formula	space group	system	functional	result
K₃La₃S₃Te₂Se	Cm, #8	-	r2SCAN meta-GGA	average distance between Se and its 6 nearest neighbours 3.236 Å; average distance between Te and its 6 nearest neighbours 3.325 Å
Ba2Ca2SeSTe2	Pm	1 + 1 superlattice	r2SCAN meta-GGA	average distance between Se and its 6 nearest neighbours 3.162 Å; average distance between S and its 6 nearest neighbours 3.124 Å